Calculated properties

Ba2CaMg in Imm2 / DFT (r2SCAN) / unit cell volume 384.6 Å³ / number of atoms in the cell 8
Cd3HgS2Se2 in R3m, No. 160 / DFT (PBEsol) / unit cell volume (hexagonal axes) 636.9 Å³ / number of formula units Z 3
Rb3CuPb4 in Pmmn, No. 59 / r2SCAN+rVV10 / unit cell volume (Z = 2) 622.4 Å³
RuPSe in P21/c / r2SCAN+rVV10 / unit cell volume (Z = 4) 197.4 Å³ / volume per atom 16.45 Å³